Compound; Space group; Method; Result
tetragonal Sc9MgHf2; P4/mmm; DFT (r2SCAN); "Sc 3d partial density of states at the Fermi level per eV per Sc atom 0.84; Hf 5d partial density of states at the Fermi level per eV per Hf atom 1.20"
trigonal Cs3SrAs2O6; P-3m1; DFT (r2SCAN); "Sr 4d partial density of states at the Fermi level per eV per Sr atom 0.22; As 4s partial density of states at the Fermi level per eV per As atom 0.30; As 4p partial density of states at the Fermi level per eV per As atom 0.47; O 2p partial density of states at the Fermi level per eV per O atom 0.43"
monoclinic Sr2InGa; P21/m; DFT (r2SCAN); "Sr 4d partial density of states at the Fermi level per eV per Sr atom 0.12; In 5s partial density of states at the Fermi level per eV per In atom 0.011; In 5p partial density of states at the Fermi level per eV per In atom 0.15; Ga 4s partial density of states at the Fermi level per eV per Ga atom 0.009; Ga 4p partial density of states at the Fermi level per eV per Ga atom 0.13"
cubic MnCuZnGa; F-43m; DFT (r2SCAN); "Mn 3d partial density of states at the Fermi level per eV per Mn atom 0.72; Cu 3d partial density of states at the Fermi level per eV per Cu atom 0.11; Zn 3d partial density of states at the Fermi level per eV per Zn atom 0.012; Ga 4s partial density of states at the Fermi level per eV per Ga atom 0.046; Ga 4p partial density of states at the Fermi level per eV per Ga atom 0.32"
cubic PuRh3; Pm-3m; DFT (r2SCAN); "Pu 6d partial density of states at the Fermi level per eV per Pu atom 0.35; Pu 5f partial density of states at the Fermi level per eV per Pu atom 0.36; Rh 4d partial density of states at the Fermi level per eV per Rh atom 0.74"
TaIr2; C2/m; DFT (r2SCAN); "Ta 5d partial density of states at the Fermi level per eV per Ta atom 0.47; Ir 5d partial density of states at the Fermi level per eV per Ir atom 0.59"
orthorhombic Sr2InAl; Amm2; DFT (r2SCAN); "Sr 4d partial density of states at the Fermi level per eV per Sr atom 0.42; In 5s partial density of states at the Fermi level per eV per In atom 0.017; In 5p partial density of states at the Fermi level per eV per In atom 0.57; Al 3p partial density of states at the Fermi level per eV per Al atom 0.63"
CaLaPdAu; Amm2; DFT (r2SCAN); "Ca 3d partial density of states at the Fermi level per eV per Ca atom 0.41; La 5d partial density of states at the Fermi level per eV per La atom 1.10; La 4f partial density of states at the Fermi level per eV per La atom 0.10; Pd 4d partial density of states at the Fermi level per eV per Pd atom 0.091; Au 5d partial density of states at the Fermi level per eV per Au atom 0.046"
tetragonal NdCo2As2; I4/mmm; DFT (r2SCAN); "Nd 5d partial density of states at the Fermi level per eV per Nd atom 0.36; Co 3d partial density of states at the Fermi level per eV per Co atom 0.51; As 4s partial density of states at the Fermi level per eV per As atom 0.027; As 4p partial density of states at the Fermi level per eV per As atom 0.18"
Mg5Pt4Ge; P4/mmm; DFT (r2SCAN); "Pt 5d partial density of states at the Fermi level per eV per Pt atom 0.25; Ge 4s partial density of states at the Fermi level per eV per Ge atom 0.066; Ge 4p partial density of states at the Fermi level per eV per Ge atom 0.40"
tetragonal CuAgGa; P4/nmm; DFT (r2SCAN); "Cu 3d partial density of states at the Fermi level per eV per Cu atom 0.081; Ag 4d partial density of states at the Fermi level per eV per Ag atom 0.046; Ga 4s partial density of states at the Fermi level per eV per Ga atom 0.097; Ga 4p partial density of states at the Fermi level per eV per Ga atom 0.31"
rhombohedral BaNiSn2; R-3m; DFT (r2SCAN); "Ba 5d partial density of states at the Fermi level per eV per Ba atom 0.51; Ni 3d partial density of states at the Fermi level per eV per Ni atom 0.37; Sn 5s partial density of states at the Fermi level per eV per Sn atom 0.015; Sn 5p partial density of states at the Fermi level per eV per Sn atom 0.31"
rhombohedral SrYMg2Ni8; R3m; DFT (r2SCAN); "Sr 4d partial density of states at the Fermi level per eV per Sr atom 0.45; Y 4d partial density of states at the Fermi level per eV per Y atom 0.51; Ni 3d partial density of states at the Fermi level per eV per Ni atom 0.94"
CaMnIn5; P4/mmm; DFT (r2SCAN); "Ca 3d partial density of states at the Fermi level per eV per Ca atom 0.29; Mn 3d partial density of states at the Fermi level per eV per Mn atom 0.57; In 5s partial density of states at the Fermi level per eV per In atom 0.078; In 5p partial density of states at the Fermi level per eV per In atom 0.29"
tetragonal HfZrNi2Pd2In2; P-4m2; DFT (r2SCAN); "Hf 5d partial density of states at the Fermi level per eV per Hf atom 0.85; Zr 4d partial density of states at the Fermi level per eV per Zr atom 1.03; Ni 3d partial density of states at the Fermi level per eV per Ni atom 0.78; Pd 4d partial density of states at the Fermi level per eV per Pd atom 0.32; In 5s partial density of states at the Fermi level per eV per In atom 0.025; In 5p partial density of states at the Fermi level per eV per In atom 0.41"
tetragonal Sr2Pt4Al3Ge; P-4m2; DFT (r2SCAN); "Sr 4d partial density of states at the Fermi level per eV per Sr atom 0.42; Pt 5d partial density of states at the Fermi level per eV per Pt atom 0.28; Al 3p partial density of states at the Fermi level per eV per Al atom 0.38; Ge 4s partial density of states at the Fermi level per eV per Ge atom 0.031; Ge 4p partial density of states at the Fermi level per eV per Ge atom 0.61"